According to r2SCAN+rVV10 shifted to the HSE06 gap, triclinic C9H10N4O2S (P-1, #2) has a long-wavelength refractive index of 1.81, a clamped-ion dielectric permittivity ε(∞) of 3.29, an index of refraction at 589 nm of 1.87, an optical anisotropy Δn in the long-wavelength limit of 0.478, a Δn(589 nm) of 0.555 and a ν_d of 19.

According to r2SCAN+rVV10, orthorhombic Cl5 Cs1 Ti1 (Imm2, #44) has an E_f of -2.0 eV atom⁻¹.

At the DFT (r2SCAN) level, monoclinic O12 Te3 W1 (P2, #3) shows a ΔE(VB1–VB2) of 0.02 eV.

At the DFT (r2SCAN) level, Ni5Al3 (Cmmm) shows a pressure shift rate of the highest-frequency vibrational mode of 3.5 cm-1/GPa, a Grüneisen parameter of the highest-frequency mode of 1.62, a lowest mode Grüneisen parameter γ_i, excluding modes below 50 cm-1 of 1.2 and a modulus of volume elasticity of 188 GPa.

At the DFT (r2SCAN) level, monoclinic N1 Ni6 Y3 (P2_1/m, #11) shows an E_f of -0.4 eV atom⁻¹.

According to hybrid DFT (HSE06), tetragonal Cd6 Fe1 O8 (I4/mmm, #139) has a theoretical energy gap of 1.4 eV.

At the r2SCAN + spin-orbit coupling level, conduction electrons in monoclinic B2 Ca1 O6 Sr2 (C2/m, #12) shows an absolute Seebeck coefficient S(T = 300 K) at doping level N = 1e+18 cm⁻³ of -432 uV/K, an absolute Seebeck coefficient S(T = 300 K) at doping level N = 1e+19 cm⁻³ of -240 uV/K, an absolute Seebeck coefficient S(T = 300 K) at doping level N = 1e+20 cm⁻³ of -84 uV/K and an absolute Seebeck coefficient S(T = 300 K) at doping level N = 1e+21 cm⁻³ of -20 uV/K.

According to DFT (r2SCAN), orthorhombic Al5 Mn1 Pd6 (Cmmm, #65) has an E_f of -0.8 eV atom⁻¹.